DFT results

Compound; Symmetry; Method; Unit cell volume (Z = 4) [Å³]
SrZnGe; P63/mmc; DFT (r2SCAN); 294.8